Computed values

According to r2SCAN+rVV10, triclinic C20H24CuN18O8 (space group #2) has an energy offset ΔE to the next same-spin valence band of 0.34 eV and an energy offset to the valence-band maximum of the other spin channel of 0.35 eV.

At the DFT (r2SCAN) level, monoclinic TlCoTiS3 (space group #11) shows an energy offset ΔE to the next same-spin valence band of 0.20 eV.

According to DFT (r2SCAN), cubic SrCu3Hf4O12 (space group #204) has an energy offset ΔE to the next same-spin valence band of 0.00 eV.

At the r2SCAN+U level, monoclinic LaZnFe2O6 (space group #6) shows an energy offset ΔE to the next same-spin valence band of 0.01 eV.

At the r2SCAN+U+rVV10 level, RbAgNiCl6 (space group P312) shows an energy offset ΔE to the next same-spin valence band of 0.00 eV.

According to r2SCAN+U, monoclinic Ca5Mn4O9 (space group #8) has an energy offset ΔE to the next same-spin valence band of 0.01 eV.

At the r2SCAN+U level, orthorhombic NaCeMoO4 (space group #74) shows an energy offset ΔE to the next same-spin valence band of 0.11 eV.

At the r2SCAN+rVV10 level, monoclinic SrMnGe2S6 (space group #15) shows an energy offset ΔE to the next same-spin valence band of 0.04 eV.

According to r2SCAN+rVV10, triclinic C16H28MnN10O10 (space group #2) has an energy offset ΔE to the next same-spin valence band of 0.27 eV and an energy offset to the valence-band maximum of the other spin channel of 1.59 eV.

According to DFT (r2SCAN), monoclinic Ba2AgPuO6 (space group #12) has an energy offset ΔE to the next same-spin valence band of 0.04 eV.

According to r2SCAN+U, triclinic Bi2CrPaO6 (space group #1) has an energy offset ΔE to the next same-spin valence band of 0.48 eV.

At the r2SCAN+U level, PdVF6 (space group P-1) shows an energy offset ΔE to the next same-spin valence band of 0.40 eV.

At the r2SCAN+rVV10 level, Rb3Ac3NpSe8 (space group R-3m) shows an energy offset ΔE to the next same-spin valence band of 0.03 eV.

At the r2SCAN+U level, InUI6 (space group R-3) shows an energy offset ΔE to the next same-spin valence band of 0.00 eV.

At the r2SCAN+U level, BaCeCl5 (space group C2/c) shows an energy offset ΔE to the next same-spin valence band of 0.00 eV and an energy offset to the valence-band maximum of the other spin channel of 1.39 eV.

According to DFT (r2SCAN), K2DyPuO6 (space group Fm-3m) has an energy offset ΔE to the next same-spin valence band of 0.00 eV.

According to r2SCAN+rVV10, orthorhombic CaGdCuTe3 (space group #63) has an energy offset ΔE to the next same-spin valence band of 0.01 eV.

At the r2SCAN+U level, Sr2Mn2SnO8 (space group C2/m) shows an energy offset ΔE to the next same-spin valence band of 0.09 eV.

At the DFT (r2SCAN) level, monoclinic BaMnGe2S6 (space group #15) shows an energy offset ΔE to the next same-spin valence band of 0.04 eV.

At the r2SCAN+U level, tetragonal Ba2BiCoO6 (space group #139) shows an energy offset ΔE to the next same-spin valence band of 0.51 eV.

At the r2SCAN+U level, monoclinic Ba3Sn2MoO9 (space group #12) shows an energy offset ΔE to the next same-spin valence band of 0.04 eV.

At the r2SCAN+U level, BaNi(CO3)2 (space group R-3m) shows an energy offset ΔE to the next same-spin valence band of 0.13 eV.

According to r2SCAN+rVV10, trigonal TlHgUCl6 (space group #163) has an energy offset ΔE to the next same-spin valence band of 0.00 eV.

At the r2SCAN+U level, triclinic Fe2V3Sb(PO4)6 (space group #1) shows an energy offset ΔE to the next same-spin valence band of 0.13 eV and an energy offset to the valence-band maximum of the other spin channel of 0.08 eV.

At the r2SCAN+rVV10 level, Rb2AgPuCl6 (space group I4/m) shows an energy offset ΔE to the next same-spin valence band of 0.19 eV and an energy offset to the valence-band maximum of the other spin channel of 1.20 eV.

According to r2SCAN+U, tetragonal Co2ZrGe4O12 (space group #125) has an energy offset ΔE to the next same-spin valence band of 0.08 eV.

At the r2SCAN+rVV10 level, rhombohedral CrS2 (space group #160) shows an energy offset ΔE to the next same-spin valence band of 0.02 eV.

At the DFT (r2SCAN) level, trigonal BaMgIrO6 (space group #149) shows an energy offset ΔE to the next same-spin valence band of 0.73 eV.

At the r2SCAN+rVV10 level, monoclinic LiUBr4 (space group #12) shows an energy offset ΔE to the next same-spin valence band of 0.03 eV.

At the r2SCAN+rVV10 level, Na3BiNp2Se6 (space group C2/m) shows an energy offset ΔE to the next same-spin valence band of 0.00 eV.

According to DFT (r2SCAN), alpha-Na2NpO4 has an energy offset ΔE to the next same-spin valence band of 0.00 eV.

According to DFT (r2SCAN), triclinic CuWO4 (space group #2) has an energy offset ΔE to the next same-spin valence band of 0.06 eV.